Simulation summary

Calculations on La on Zr's site next to Sc on Hf's site in HfZrO4 (Pc) (an ordered alloy) with PBE0 yield a transition level ε(2-/0) measured from the VBM of 1.66 eV.

With r²SCAN+rVV10 with HSE06 band edges, we obtain for Li on Cd's site in Ag2CdGeTeSe3 (Cm) a transition level ε(1-/0) measured from the VBM of 0.03 eV and a transition level ε(1-/0) measured down from the CBM of 0.66 eV.

Calculations on Bi on As's site in Ca6Bi2AsP (P21/c) (in the growth that favours it most) with r²SCAN+rVV10 with HSE06 band edges yield a formation energy at the VBM for charge state +2 of 0.73 eV, a formation energy at the VBM for charge state +1 of 0.65 eV, a formation energy at the VBM for charge state 0 of 0.77 eV, a formation energy at the VBM for charge state -1 of 2.44 eV and a formation energy at the VBM for charge state -2 of 4.35 eV.

With r²SCAN+rVV10, we obtain for YSc2Te4 (C2/m) a calculated band gap including spin-orbit coupling of 0.00 eV.

Calculations on Y3RuRh2 (Cmmm) with r2SCAN yield a resistivity–mean free path product along the worst axis of 15.7 ×10⁻¹⁶ Ω m².

Calculations on Hf2PdCu3Al2 (P-4m2) with r2SCAN yield an unscreened free-carrier plasma energy ħω_p of 4.34 eV, a lowest bulk plasmon energy of 15.87 eV, a LSPR quality factor −ε′/ε″ (λ = 633 nm) of 0.11, a solar absorptance of an opaque sample of 47 %, a light transmittance τv of a 10 nm layer of 34 % and a hyperbolic bandwidth of 0.00 eV.

With r²SCAN+rVV10, we obtain for CsCrP2SeS6 (C2) a principal EFG component Vzz at the Cs site of 6.41 ×10²¹ V/m², a cesium electric field gradient (EFG) asymmetry parameter of 0.80, a Cs quadrupolar coupling constant CQ (absolute value) of 0.532 MHz, a highest NQR transition frequency for Cs of 0.106 MHz, a principal EFG component Vzz at the Cr site of -0.43 ×10²¹ V/m² and a chromium electric field gradient (EFG) asymmetry parameter of 0.38.

With Stillinger-Weber (force field), we obtain for Zn3SSe2 (I-4m2) a mean atomic volume of 21.9 Å³ per atom.

With HSE12s, we obtain for CuCoP (F-43m) a calculated energy gap of 0.00 eV.

Calculations on CoOs2F12 (P-1) with r²SCAN+U+rVV10 shifted to the HSE06 gap yield a principal refractive index at 589 nm (axis inclined 46° to c) of 1.73, a RI at 589 nm (vibration direction 43° from b) of 1.75 and a RI at 589 nm (vibration direction 53° from b) of 1.75.

Calculations on ordered Mg0.5Cd0.5Se (Pmc2_1) with r²SCAN+rVV10 yield a highest phonon frequency ω_max of 325 1/cm, a maximum ωLO(Γ) of 325 1/cm, a phonon band center of 158 1/cm, a Debye temperature from the mean phonon frequency of 303 K, a max. phononic bandgap width of 72 1/cm and a zero-point energy of 29.3 meV per atom.

With r2SCAN, we obtain for NaAg3O4 (P2/m) a density of 6.55 g/cm³, a cohesive energy (E_coh) of 3.08 eV per atom and a DOS(EF) of 0.243 per eV per atom.

Calculations on Ba3SrGe2O8 (Amm2) (sheared by +4.5% between the [100] and [010] axes) with HSE06 yield a nearest-neighbor distance averaged over all atoms of 2.124 Å, a shortest O–neighbor distance in the first coordination shell of 1.856 Å and a longest O bond length in the first coordination shell of 2.023 Å.

Calculations on SrMgZn2Ge2 (P-3m1) (-2.4% (0001) biaxial strain, out-of-plane dimension fixed) with r2SCAN (remark: doubtful: two programs disagree under PBEsol) yield a strain-induced change in total energy of 15.22 meV per atom.

Calculations on CsRuOsO6 (Imma) with r2SCAN yield a ΔHf of -1.33 eV per atom.

With r2SCAN, we obtain for TiTaFe2 (P4/mmm) an unsigned on-site spin magnetic moment (Ti, w/ SOC) of 0.67 μB, an unsigned on-site spin magnetic moment (Ta, w/ SOC) of 0.37 μB, an unsigned on-site spin magnetic moment (Fe, w/ SOC) of 1.42 μB and a total ms (with SOC) of 1.07 μB per formula unit.

With r²SCAN+rVV10 with HSE06 band edges, we obtain for a silver-on-tin antisite (Ag_Sn) in Ag2SnTe2Se (Cmc2_1) (at the allowed chemical potentials that minimize its formation energy) (remark: further charges may be stable) a defect formation energy E^f for a mid-gap Fermi level of 1.25 eV.

Calculations on electron carriers in Ag2GaBO4 (I-4) with HSE06+SOC yield a maximum PF/τ at room temperature of 2.4 ×10¹⁰ W/(m K² s), a maximum PF/τ at 600 K of 6.7 ×10¹⁰ W/(m K² s) and a maximum PF/τ at 900 K of 12 ×10¹⁰ W/(m K² s).

Calculations on ZrS3 on antimonene with r²SCAN+rVV10 yield an E_bind of 14.2 meV/Å^2, an interlayer separation of 3.57 Å and an interface dipole Δ of 0.0732 eV.

Calculations on Ni3In (Pm-3m) with r2SCAN yield a Ni 3d contribution to N(EF) in states per eV per Ni atom of 0.75, an In 5s contribution to N(EF) in states per eV per In atom of 0.11 and an In 5p contribution to N(EF) in states per eV per In atom of 0.14.

Calculations on LaMn2SiGeC (P4mm) with PBEsol yield a calculated energy gap of 0.00 eV.

With PBEsol, we obtain for FeCo2Rh (I-4m2) (constrained to the FeIr2Rh lattice) a nearest-neighbor distance averaged over all atoms of 2.657 Å and an average nearest-neighbor distance at the 12-coordinate Co site of 2.657 Å.

With r²SCAN+rVV10, we obtain for Rb2TeSe2 (Cmc2_1) an energy separation between the two highest valence bands of 0.27 eV.

Calculations on α-Na3PO4 (P-421c) with r2SCAN yield a principal EFG component Vzz at the P site of 0.57 ×10²¹ V/m² and a phosphorus electric field gradient (EFG) asymmetry parameter of 0.87.

With HSEsol, we obtain for Li24Nb7WO32 (Cm) (remark: the magnetic order is undecided) a maximum local magnetic moment of 0.35 μB and a μ0M of 0.02 T.

With r2SCAN, we obtain for the (001) surface plane of LiNiAsO4 (Imma) a surface energy σ of 1.04 J/m^2.

With r²SCAN+U, we obtain for ZnCoTi(PO4)3 (R3c) an E_above_hull of 35 meV per atom and a density of 3.53 g/cm³.

With r²SCAN and r²SCAN+rVV10, we obtain for CuAu-ordered In0.5Al0.5As (P-4m2) a static dielectric constant of 12.2.

With r2SCAN, we obtain for EuMoO4Cl (P-1) an E_above_hull of 0.0 meV per atom, a cohesive energy (E_coh) of 5.42 eV per atom and a density of 4.52 g/cm³.

With PBEsol, we obtain for iron tetranitride (P-1) a mean atomic volume of 7.2 Å³ per atom.

Calculations on RbTl5Br6 (C2/m) with r²SCAN+rVV10 yield a shear modulus of elasticity of 6.7 GPa, a tensile modulus of 18.1 GPa, a Poisson coefficient of 0.36, a density of 6.00 g/cm³, a bulk modulus of elasticity of 20.9 GPa and a universal anisotropy index A^U of 11.

With r2SCAN, we obtain for the (11-1) surface plane of AgPdZr2F11 (C2/m) (F-terminated, with F beneath, from the bulk band edges) a surface ionization potential (IP) of 7.53 eV.